First-principles data

1. RbTlNpF6 [P-31c]: r²SCAN+U mean Bader charge (Rb) 0.92 e, mean Bader charge (Tl) 0.91 e, mean Bader charge (Np) 2.77 e, mean Bader charge (F) -0.77 e
2. Au2BiP2 [C2/m]: r²SCAN mean Bader charge (Au) -0.13 e, mean Bader charge (Bi) 0.56 e, mean Bader charge (P) -0.15 e